Simulation summary

Q: What does r2SCAN+rVV10 give for an AgGaTe2(101) (I-42d)/Si3N4(10-10) (P31c) junction?
A: The work of separation is 1.14 J/m², the shortest distance across is 1.85 Å and the interface dipole is -0.10 eV.

Q: What does DFT-r2SCAN give for löllingite-type RuAs2?
A: The mean Bader charge (Ru) is 0.04 e and the mean Bader charge (As) is -0.02 e.

Task: estimate the r2SCAN+U+rVV10 result for K2TlTiBr6 (space group #2).
Answer: energy of formation -1.5 eV per atom

Q: What does DFT-r2SCAN give for Rb3Mg2H7 (space group #139)?
A: The energy above hull is 4 meV/atom, the cohesive energy is 2.16 eV/atom and the density is 2.73 g/cm³.

Q: What does DFT-r2SCAN give for CeGa (space group #63)?
A: The field gradient Vzz (Ga) is -2.49 ×10²¹ V/m², the field gradient's asymmetry (Ga) is 0.82, the quadrupole coupling size (Ga) is 10.3 MHz and the highest NQR line (Ga) is 5.70 MHz.

Q: What does DFT-r2SCAN give for NiCu3 (space group #65)?
A: The site moments (Ni) is 0.40 μB.

Q: What does DFT-HSE06 give for the carbon-silicon pair (CN–SiN) in β-Si3N4?
A: The transition level above valence band (0/-2) is 4.56 eV and the transition level below conduction band (0/-2) is 1.22 eV.

Task: estimate the r2SCAN + spin-orbit coupling result for electrons in the conduction band of Cs3GeF7 (space group #127).
Answer: Seebeck coefficient at 600 K (doping 1e+18 per cm³) -508 μV/K, Seebeck coefficient at 600 K (doping 1e+19 per cm³) -312 μV/K and Seebeck coefficient at 600 K (doping 1e+20 per cm³) -135 μV/K